Simulation summary

hexagonal IrSc3Y3Te2 in P-62m, No. 189 by r²SCAN → field gradient Vzz (Y) -6.06 ×10²¹ V/m², field gradient's asymmetry (Y) 0.72, field gradient Vzz (Sc) -2.39 ×10²¹ V/m², field gradient's asymmetry (Sc) 0.89, quadrupole coupling size (Sc) 12.7 MHz, highest NQR line (Sc) 2.49 MHz